hexagonal HfZrBiSb in P-6m2 by r²SCAN+rVV10 => hafnium 5d density of states at the Fermi energy per eV per hafnium atom 0.55, zirconium 4d density of states at the Fermi energy per eV per zirconium atom 0.69, bismuth 6s density of states at the Fermi energy per eV per bismuth atom 0.004, bismuth 6p density of states at the Fermi energy per eV per bismuth atom 0.041, antimony 5s density of states at the Fermi energy per eV per antimony atom 0.001, antimony 5p density of states at the Fermi energy per eV per antimony atom 0.029
tetragonal Th2Ru6C5 in P4/mbm by DFT (r2SCAN) => thorium 6d density of states at the Fermi energy per eV per thorium atom 0.24, thorium 5f density of states at the Fermi energy per eV per thorium atom 0.15, ruthenium 4d density of states at the Fermi energy per eV per ruthenium atom 0.71, carbon 2p density of states at the Fermi energy per eV per carbon atom 0.19
trigonal NiZnSb2 in P-3m1 by DFT (r2SCAN) => nickel 3d density of states at the Fermi energy per eV per nickel atom 0.48, zinc 3d density of states at the Fermi energy per eV per zinc atom 0.008, antimony 5s density of states at the Fermi energy per eV per antimony atom 0.055, antimony 5p density of states at the Fermi energy per eV per antimony atom 0.36
CrFe2Zn in Cmmm by DFT (r2SCAN) => chromium 3d density of states at the Fermi energy per eV per chromium atom 0.93, iron 3d density of states at the Fermi energy per eV per iron atom 0.58, zinc 3d density of states at the Fermi energy per eV per zinc atom 0.012
orthorhombic Ta6NbAl in Cmmm by DFT (r2SCAN) => tantalum 5d density of states at the Fermi energy per eV per tantalum atom 0.99, niobium 4d density of states at the Fermi energy per eV per niobium atom 0.86, aluminum 3p density of states at the Fermi energy per eV per aluminum atom 0.27
NbPdGe in Pnma by DFT (r2SCAN) => niobium 4d density of states at the Fermi energy per eV per niobium atom 1.02, palladium 4d density of states at the Fermi energy per eV per palladium atom 0.37, germanium 4s density of states at the Fermi energy per eV per germanium atom 0.013, germanium 4p density of states at the Fermi energy per eV per germanium atom 0.21
Ca2Pd5Cu2Ag in P4/mbm by DFT (r2SCAN) => calcium 3d density of states at the Fermi energy per eV per calcium atom 0.12, palladium 4d density of states at the Fermi energy per eV per palladium atom 0.16, copper 3d density of states at the Fermi energy per eV per copper atom 0.067, silver 4d density of states at the Fermi energy per eV per silver atom 0.031
orthorhombic Ca2Rh3P3 in Immm by DFT (r2SCAN) => calcium 3d density of states at the Fermi energy per eV per calcium atom 0.15, rhodium 4d density of states at the Fermi energy per eV per rhodium atom 0.38, phosphorus 3p density of states at the Fermi energy per eV per phosphorus atom 0.23
Ta3Nb2W in Imma by DFT (r2SCAN) => tantalum 5d density of states at the Fermi energy per eV per tantalum atom 0.87, niobium 4d density of states at the Fermi energy per eV per niobium atom 1.14, tungsten 5d density of states at the Fermi energy per eV per tungsten atom 0.76
tetragonal YPd9Ag2 in P4/mmm by DFT (r2SCAN) => yttrium 4d density of states at the Fermi energy per eV per yttrium atom 0.19, palladium 4d density of states at the Fermi energy per eV per palladium atom 1.01, silver 4d density of states at the Fermi energy per eV per silver atom 0.062
Ba4Pd3Pt in Pmm2 by DFT (r2SCAN) => barium 5d density of states at the Fermi energy per eV per barium atom 0.11, palladium 4d density of states at the Fermi energy per eV per palladium atom 0.042, platinum 5d density of states at the Fermi energy per eV per platinum atom 0.047
monoclinic Mo2FeNi6 in C2/m by DFT (r2SCAN) => molybdenum 4d density of states at the Fermi energy per eV per molybdenum atom 1.34, iron 3d density of states at the Fermi energy per eV per iron atom 0.66, nickel 3d density of states at the Fermi energy per eV per nickel atom 0.90
rhombohedral Ti5Fe4Sb4 in R3m by DFT (r2SCAN) => titanium 3d density of states at the Fermi energy per eV per titanium atom 0.34, iron 3d density of states at the Fermi energy per eV per iron atom 0.70, antimony 5s density of states at the Fermi energy per eV per antimony atom 0.004, antimony 5p density of states at the Fermi energy per eV per antimony atom 0.049
rhombohedral SrNi2Cu in R3m by DFT (r2SCAN) => strontium 4d density of states at the Fermi energy per eV per strontium atom 0.21, nickel 3d density of states at the Fermi energy per eV per nickel atom 0.66, copper 3d density of states at the Fermi energy per eV per copper atom 0.12
orthorhombic CrAu5 in Cmmm by DFT (r2SCAN) => chromium 3d density of states at the Fermi energy per eV per chromium atom 0.29, gold 5d density of states at the Fermi energy per eV per gold atom 0.066
monoclinic BaAs3 in C2/m by r²SCAN+rVV10 => barium 5d density of states at the Fermi energy per eV per barium atom 0.034, arsenic 4s density of states at the Fermi energy per eV per arsenic atom 0.006, arsenic 4p density of states at the Fermi energy per eV per arsenic atom 0.056